Simulation summary

Q: What does DFT-r2SCAN give for orthorhombic GaLa2O7Sb (space group Imma)?
A: The energy above the ground-state hull is 22 meV atom⁻¹, the cohesive energy per atom is 5.75 eV/atom, the mass density is 6.59 g/cm³ and the E_form (SOC) is -2.731 eV/atom.

Q: What does r2SCAN+rVV10 give for Li3NpBr8 (space group C2/m)?
A: The energy above the ground-state hull is 95 meV atom⁻¹, the cohesive energy per atom is 3.27 eV/atom and the mass density is 4.49 g/cm³.

Q: What does r2SCAN+U give for orthorhombic Mg14MnO16V (space group Pmmm)?
A: The energy above the ground-state hull is 21 meV atom⁻¹ and the mass density is 3.84 g/cm³.

Task: estimate the r2SCAN+U result for monoclinic Co3NiO8Tl (space group C2/m).
Answer: energy above the ground-state hull 87 meV atom⁻¹, mass density 6.24 g/cm³ and E_form (SOC) -0.969 eV/atom

Task: estimate the r2SCAN+rVV10 result for triclinic C3H6N14O2 (space group P-1).
Answer: energy above the ground-state hull 469 meV atom⁻¹, cohesive energy per atom 4.27 eV/atom and mass density 1.90 g/cm³

Q: What does DFT-r2SCAN give for Rb2Sb4O11 (space group C2/m)?
A: The energy above the ground-state hull is 0.0 meV atom⁻¹, the cohesive energy per atom is 4.21 eV/atom, the mass density is 5.15 g/cm³ and the E_form (SOC) is -1.671 eV/atom.

Task: estimate the r2SCAN+rVV10 result for triclinic AgF12P2 (space group P-1).
Answer: energy above the ground-state hull 18 meV atom⁻¹, cohesive energy per atom 3.91 eV/atom and mass density 3.73 g/cm³

Task: estimate the DFT-r2SCAN result for monoclinic AlCa2F8 (space group C2/m).
Answer: energy above the ground-state hull 61 meV atom⁻¹, cohesive energy per atom 5.01 eV/atom and mass density 3.11 g/cm³

Q: What does r2SCAN+rVV10 give for monoclinic CuRbS4W (space group P21/m)?
A: The energy above the ground-state hull is 31 meV atom⁻¹, the cohesive energy per atom is 4.50 eV/atom, the mass density is 4.31 g/cm³ and the E_form (SOC) is -0.825 eV/atom.

Q: What does DFT-r2SCAN give for cubic CaO12Pd3Ti4 (space group Im-3)?
A: The energy above the ground-state hull is 80 meV atom⁻¹, the cohesive energy per atom is 5.82 eV/atom and the mass density is 5.86 g/cm³.

Task: estimate the DFT-r2SCAN result for orthorhombic BaCaO6Zr2 (space group Imm2).
Answer: energy above the ground-state hull 44 meV atom⁻¹, cohesive energy per atom 6.81 eV/atom and mass density 5.42 g/cm³

Q: What does r2SCAN+rVV10 give for monoclinic C10H16N2O3S4 (space group C2/c)?
A: The energy above the ground-state hull is 243 meV atom⁻¹, the cohesive energy per atom is 4.32 eV/atom and the mass density is 1.60 g/cm³.

Task: estimate the DFT-r2SCAN result for triclinic As6O11Sr2 (space group P1).
Answer: energy above the ground-state hull 5 meV atom⁻¹, cohesive energy per atom 4.52 eV/atom and mass density 4.42 g/cm³

Task: estimate the r2SCAN+rVV10 result for monoclinic Fr2HgTe2 (space group C2/m).
Answer: energy above the ground-state hull 1 meV atom⁻¹, mass density 6.17 g/cm³ and E_form (SOC) -0.861 eV/atom

Task: estimate the DFT-r2SCAN result for Nd3O3(PO4) (space group C2/m) (remark: 4f levels left out).
Answer: energy above the ground-state hull 0.0 meV atom⁻¹ and mass density 5.67 g/cm³

Q: What does DFT-r2SCAN give for orthorhombic IrO6PaRb (space group Imma)?
A: The energy above the ground-state hull is 68 meV atom⁻¹, the cohesive energy per atom is 5.60 eV/atom, the mass density is 6.45 g/cm³ and the E_form (SOC) is -2.146 eV/atom.